Calculations on Lu3NbO7 (Pnma) with r²SCAN+D3(BJ)-ATM yield a cell volume (Z = 4) of 553.7 Å³.

Calculations on chalcopyrite CdSnAs2 (I-42d) with AM05 yield a cell volume (Z = 4) of 450.6 Å³.

Calculations on MgMnTe2 (P-4m2) with r²SCAN+rVV10 yield a unit-cell volume of 128.6 Å³ and a number of formula units Z of 1.

Calculations on BiSeBr (P6_3mc) with DFT-LDA yield a unit cell volume of 176.4 Å³ and a number of atoms in the cell of 6.

Calculations on CaCuO2 (Cmcm) with GGA-PBEsol yield a unit cell volume of 197.0 Å³ and a number of formula units Z of 4.

Calculations on LiSrGaN2 (P2_1/c) with r²SCAN yield a unit cell volume of 261.6 Å³, a number of atoms in the cell of 20 and a volume per atom of 13.08 Å³.

Calculations on Th(AsO4)Cl (P4/nmm) with r²SCAN yield a unit cell volume (14 atoms) of 291.6 Å³.

Calculations on Ga5P3Te3 (Pmm2) with r²SCAN+rVV10 yield a cell volume V (11 atoms) of 269.4 Å³.